Computed values

At the r2SCAN level, Ca3InN3 (P63/m) shows an average volume per atom of 17 Å³ per atom.